{"formula": "HfZrCN", "sg": "No. 123", "xc": "BLYP", "volume of the unit cell (Z = 1) [Å³]": 51.08}
{"formula": "Sc2CO", "sg": "No. 166", "xc": "MACE-MPA-0 (machine-learned potential)", "volume of the conventional unit cell (hexagonal axes) [Å³]": 327.1, "number of formula units Z": 6}
{"formula": "TlFeCl3F", "sg": "No. 6", "xc": "HSE06", "volume of the unit cell [Å³]": 181.9, "number of formula units Z": 1}
{"formula": "RbNa2CuO2", "sg": "I4/mmm", "xc": "r²SCAN+rVV10", "unit-cell volume [Å³]": 198.6, "number of formula units Z": 2, "volume per atom [Å³]": 16.55}
{"formula": "Cs4Rb2V2O7", "sg": "No. 14", "xc": "PBE+U", "unit cell volume [Å³]": 723.9, "number of atoms in the cell": 30}
{"formula": "Ta2NbWGe2Si6", "sg": "No. 107", "xc": "HSE06", "unit cell volume [Å³]": 350.1, "number of formula units Z": 2}
{"formula": "CuCr5S8", "sg": "No. 119", "xc": "r2SCAN", "cell volume V (Z = 2) [Å³]": 492.2, "volume per atom [Å³]": 17.58}
{"formula": "24R-SiC", "xc": "vdW-DF-C09", "unit-cell volume (hexagonal axes, Z = 24) [Å³]": 507.7, "volume per atom [Å³]": 10.58}
{"formula": "CuNbO3", "sg": "No. 148", "xc": "PBEsol", "unit-cell volume (hexagonal axes, Z = 6) [Å³]": 333.7, "volume per atom [Å³]": 11.12}
{"formula": "Ba2Nd2Cd2H", "sg": "No. 82", "xc": "r²SCAN+rVV10", "unit-cell volume (Z = 4) [Å³]": 893.8, "volume per atom [Å³]": 31.92}
{"formula": "TaW", "sg": "Cmmm", "xc": "LDA", "cell volume (Z = 2) [Å³]": 64.44}
{"formula": "MgCdHgS3", "sg": "No. 20", "xc": "r2SCAN", "unit cell volume (24 atoms) [Å³]": 591.5, "volume per atom [Å³]": 24.65}
{"formula": "Ni6SiAs", "sg": "No. 123", "xc": "r²SCAN+rVV10", "conventional cell volume (8 atoms) [Å³]": 85.53, "volume per atom [Å³]": 10.69}
{"formula": "MgWP2", "sg": "No. 187", "xc": "r²SCAN+rVV10", "unit cell volume [Å³]": 65.32, "number of formula units Z": 1, "volume per atom [Å³]": 16.33}
{"formula": "H2As2ZrO6", "sg": "P-3m1", "xc": "r²SCAN+D3(BJ)", "volume of the unit cell [Å³]": 147.2, "number of formula units Z": 1}
{"formula": "CuPdAg4", "sg": "No. 47", "xc": "vdW-DF3-opt1", "cell volume (Z = 1) [Å³]": 93.87, "volume per atom [Å³]": 15.64}
{"formula": "Rb3TaS2Se2", "sg": "No. 42", "xc": "r2SCAN", "unit cell volume (Z = 4) [Å³]": 1114, "volume per atom [Å³]": 34.83}
{"formula": "NbNiIn", "sg": "No. 216", "xc": "r²SCAN+rVV10", "unit cell volume (Z = 4) [Å³]": 209.5}
{"formula": "CsCl-type PdAl", "xc": "HSE06", "unit cell volume (Z = 1) [Å³]": 28.46, "volume per atom [Å³]": 14.23}
{"formula": "IrCu", "sg": "No. 221", "xc": "r2SCAN", "unit cell volume [Å³]": 25.64, "number of atoms in the cell": 2}
{"formula": "Eu2RhIr", "sg": "Fm-3m", "xc": "r2SCAN", "unit cell volume [Å³]": 337.4, "number of formula units Z": 4}
{"formula": "CdZn4S4Se", "sg": "No. 160", "xc": "PET-MAD-S 1.6 (machine-learned potential)", "volume of the unit cell (hexagonal axes) [Å³]": 636.8, "number of formula units Z": 3, "volume per atom [Å³]": 21.23}
{"formula": "Mo2FeNi3Si3", "sg": "No. 62", "xc": "r2SCAN", "volume of the unit cell [Å³]": 443.2, "number of formula units Z": 4}
{"formula": "PmAl3", "sg": "No. 194", "xc": "r2SCAN", "unit cell volume (8 atoms) [Å³]": 165.8, "volume per atom [Å³]": 20.73}
{"formula": "B3AlP2Sb2", "sg": "No. 156", "xc": "HSE06", "conventional cell volume [Å³]": 136.4, "number of atoms in the cell": 8}
{"formula": "Sr5Au2O8", "sg": "No. 139", "xc": "r2SCAN", "volume of the unit cell (30 atoms) [Å³]": 451.2, "volume per atom [Å³]": 15.04}
{"formula": "Pd3Cu3Sn2", "sg": "No. 166", "xc": "PW91", "unit-cell volume (hexagonal axes, 24 atoms) [Å³]": 374.4, "volume per atom [Å³]": 15.60}
{"formula": "Cu6ZnAl", "sg": "P-6m2", "xc": "PBEsol", "unit cell volume (8 atoms) [Å³]": 94.89}
{"formula": "LuNi2B2C", "sg": "No. 139", "xc": "PET-OMAD-S (machine-learned potential)", "conventional cell volume (Z = 2) [Å³]": 123.3, "volume per atom [Å³]": 10.27}
{"formula": "C14N2H6SeO", "sg": "No. 1", "xc": "HSE06+D3(BJ)", "volume of the unit cell [Å³]": 251.2, "number of atoms in the cell": 24}
{"formula": "Mg3In3Sn2", "sg": "No. 47", "xc": "r2SCAN", "conventional cell volume [Å³]": 191.5, "number of formula units Z": 1}
{"formula": "HfSeI", "sg": "No. 131", "xc": "r²SCAN+rVV10", "volume of the conventional unit cell (12 atoms) [Å³]": 325.9}